Calculated properties

compound, space group, functional, elastic constant (C11) [GPa], elastic constant (C12) [GPa], elastic constant (C13) [GPa], elastic constant (C33) [GPa], elastic constant (C44) [GPa], elastic constant (C14) [GPa]
Fe2 Ir3, R-3m, DFT-r2SCAN, 509, 159, 157, 512, 109, -33.9